Calculated properties

We ran DFT (r2SCAN) on Ca6Cu22Cd (space group Fm-3m) and found that its volume of the conventional unit cell is 1833 Å³ and its number of atoms in the cell is 116.